Crystal  Space group  Theory  Remark  Net moment [μB per formula unit]
PdZrF<sub>8</sub>  P4<sub>2</sub>/m, No. 84  r²SCAN+rVV10  -  0.00
Na<sub>2</sub>MnTi<sub>2</sub>Te<sub>6</sub>  C2/m, No. 12  r²SCAN+rVV10  -  5.03
Sn(NH3)2Br2  Imm2  r²SCAN+rVV10  -  0.00
ScCuPb  Pnma  DFT (r2SCAN)  -  0.00
Fe<sub>2</sub>MnSi  Fm-3m, No. 225  DFT (r2SCAN)  -  0.00
NdFeAl<sub>4</sub>  Pmma, No. 51  DFT (r2SCAN)  4f moments left out  0.00
V4BeC2  Cmcm  DFT (r2SCAN)  -  0.00
Cs<sub>3</sub>Mo<sub>2</sub>I<sub>9</sub>  R3m, No. 160  r²SCAN+rVV10  -  6.00
NdGeSi  Cmcm, No. 63  DFT-PBEsol  another spin order may be lower  3.25
RbLiI<sub>2</sub>  Pna2<sub>1</sub>, No. 33  DFT (r2SCAN)  -  0.00
TlSr<sub>2</sub>NbO<sub>6</sub>  R-3, No. 148  hybrid DFT (HSE06)  -  0.00
CoFe  P2<sub>1</sub>/m, No. 11  DFT (r2SCAN)  -  4.61
ZnFeIn2Ga2O7N  P3m1  r²SCAN+U  -  0.00
LaGaN2  I-42d  DFT (r2SCAN)  -  0.00
Na<sub>3</sub>NiMn<sub>2</sub>O<sub>6</sub>  C2, No. 5  DFT-PBE  -  0.00
V3O2F4  Pbcn  r²SCAN+rVV10  -  7.00
YThAu<sub>2</sub>InSn  P-4m2, No. 115  DFT (r2SCAN)  -  0.00
Zr<sub>3</sub>FeZn<sub>2</sub>  P4/mmm, No. 123  hybrid DFT (HSE06)  other calculations of this phase find no net moment  0.56
Ta<sub>4</sub>W<sub>4</sub>PtC<sub>4</sub>N<sub>3</sub>  P-6m2, No. 187  DFT-PBEsol  -  0.00
CuCrF<sub>6</sub>  R-3, No. 148  r²SCAN+U  -  1.00
FeMoB<sub>2</sub>  Amm2, No. 38  r²SCAN+SOC  -  2.37
MoPt6Au  P4/mmm  DFT (r2SCAN)  -  0.00
BaTa<sub>5</sub>Ni<sub>3</sub>  C2/m, No. 12  DFT (r2SCAN)  the magnetic order is undecided  0.08
CuSc<sub>2</sub>PbO<sub>6</sub>  P-6m2, No. 187  DFT-PBE  -  0.27
MnCu<sub>4</sub>In  F-43m, No. 216  WC  -  4.05
full-Heusler Ru<sub>2</sub>TiGe  -  DFT (r2SCAN)  -  0.00
CaGaGeN<sub>3</sub>  Cc, No. 9  hybrid DFT (HSE06)  -  0.00
CuRuCoNi  F-43m  PBE+rVV10L  another spin order may be lower  4.02
ScMnSi  Pnma, No. 62  DFT (r2SCAN)  -  0.00
CoAl<sub>2</sub>CrO<sub>6</sub>  R3, No. 146  DFT-PBE  -  3.0
Fe<sub>4</sub>AlSi<sub>3</sub>  P4/mmm, No. 123  DFT (r2SCAN)  -  0.00
ScCoNiO<sub>4</sub>  Pmc2<sub>1</sub>, No. 26  DFT (r2SCAN)  another spin order may be lower  4.00